At the DFT-r2SCAN level, zircon-type VScO₄ [I4₁/amd, no. 141] (at 6 GPa) shows a lowest optical phonon at the zone centre (negative if imaginary) of 68.40 cm⁻¹, a mean electronic relative permittivity of 4.700, a long-wavelength refractive index (mean over directions) of 2.168 and a birefringence (extraordinary less ordinary index) of 0.181.
At the DFT-HSE06 level, EuZnGaSi5As2 [P-3m1] shows a calculated least direct gap of 1.10 eV.
At the r2SCAN+U level, CrK₂Cl₃F [Immm, no. 71] shows a magnetic moment of 0.0 μB per atom.
At the DFT-r2SCAN level, Y2NiRh [P4/mmm] shows a formation energy of -0.6 eV per atom.
At the DFT-r2SCAN level, the Ta-Ru-Rh compound Ta₅RuRh₄ [P4/mmm, no. 123] shows a mean Bader basin volume (Ta) of 13.8 Å³, a mean Bader basin volume (Ru) of 17.1 Å³ and a mean Bader basin volume (Rh) of 17.7 Å³.
At the vdW-DF-cx level, the (100) face of magnesium lanthanum rhodium silicide MgLaRhSi₂ [I4̄m2, no. 119] (4.1 Å film) shows a work function of 2.5 eV.
At the SCAN level, WTeO₆ [P6/mmm, no. 191] shows a calculated band gap of 0.6 eV.
According to DFT-r2SCAN, the Nb-Fe compound NbFe₂ [Fd3̄m, no. 227] has a magnetic moment of 1.5 μB per atom.